First-principles data

hexagonal scandium oxysulfide (P63/mmc, no. 194), valence-band holes / HSE06 + spin-orbit coupling / Seebeck coefficient at 300 K (doping 1e+18 per cm³) 563 μV/K / Seebeck coefficient at 300 K (doping 1e+19 per cm³) 368 μV/K / Seebeck coefficient at 300 K (doping 1e+20 per cm³) 192 μV/K / Seebeck coefficient at 300 K (doping 1e+21 per cm³) 62 μV/K
monoclinic GdMoO4F (P21/c, no. 14), at 600 kelvin / r²SCAN / frequency below which heat is carried (50%) 45 cm-1 / frequency below which heat is carried (90%) 766 cm-1
Rh12GaB6 (Im-3) / r²SCAN / elastic constant (C11) 345 GPa / elastic constant (C12) 180 GPa / elastic constant (C44) 66.3 GPa
pyrite-type RhSe2 (Pa-3) / r²SCAN / unscreened plasma energy of free electrons 4.13 eV / lowest plasmon 6.89 eV / sunlight absorbed by an opaque piece 52 % / daylight through a 10 nm film 29 % / mean interband ε2 from 800 to 2500 nm 18
arsenopyrite-type rhodium diantimonide, electron carriers / HSE06 + spin-orbit coupling / Seebeck coefficient at 900 K (doping 1e+18 per cm³) 16 μV/K / Seebeck coefficient at 900 K (doping 1e+19 per cm³) -12 μV/K / Seebeck coefficient at 900 K (doping 1e+20 per cm³) -193 μV/K / Seebeck coefficient at 900 K (doping 1e+21 per cm³) -139 μV/K
tetragonal MnPd5Sb (P4/mmm, no. 123) / r²SCAN / shear modulus 54.5 GPa / Young's modulus 146 GPa / Poisson ratio 0.34 / density 10.1 g/cm³ / hydrostatic bulk modulus 148 GPa / universal anisotropy index 0.76
tetragonal HfPd5Al (P4/mmm, no. 123), Au substitutional on Pd (12-fold site), 1 of 20 replaced / mBEEF / density of states within about 0.4 eV of the Fermi level 0.167 states/eV per atom
rhombohedral Ga5PSb4 (R3m, no. 160), lattice parameters set to In5PSb4 values / r²SCAN (remark: without LO-TO splitting) / highest zone-center phonon 277 cm-1
hexagonal Ca3Pd2Ag3 (P-62m, no. 189) / r²SCAN / field gradient Vzz (Ca) -2.24 ×10²¹ V/m² / field gradient's asymmetry (Ca) 0.92 / quadrupole coupling size (Ca) 2.21 MHz / highest NQR line (Ca) 0.430 MHz / field gradient Vzz (Pd) 10.4 ×10²¹ V/m² / field gradient's asymmetry (Pd) 0.00
tetragonal ZrPd2 (I4/mmm, no. 139) / r²SCAN / density 9.79 g/cm³ / energy above competing phases 11 meV/atom / cohesive energy 5.41 eV/atom / states at Fermi level 0.58 per eV per atom
chalcopyrite BeSnP2, vacant P site / HSE / transition level above valence band (+1/0) 0.75 eV / transition level below conduction band (+1/0) 0.89 eV / transition level above valence band (0/-1) 1.19 eV / transition level below conduction band (0/-1) 0.45 eV
Ca2NiIn2 (C2/m) / r²SCAN / nearest neighbours (Ni–In) 2.57 Å / nearest neighbours (Ca–Ni) 3.15 Å
trigonal CaMg7O8 (P3m1, no. 156) / G0W0+BSE / refractive index at 589 nm with excitons 1.691
rhombohedral CsRbKCu3AsP (R3m, no. 160), m/n superlattice, m = 1, n = 1 / r²SCAN / hole mass (harmonic mean over directions) 1.260 m_e
cubic LaCo3Cr4O12 (Im-3, no. 204) / r2SCAN+U / Neel temperature 137 K / mean field temperature 195 K / Curie Weiss temperature -110 K / magnon bandwidth 35 meV / fastest magnon speed 12 km/s
defect spinel Zn2Ti3O8, N substitutional on O, Wyckoff 8c, x = 0.39, y = 0.39, z = 0.39, in the chemical potential limit that most favors the defect / r2SCAN with HSE06 band edges (remark: further charges may be stable) / formation energy with Fermi level in mid gap 2.19 eV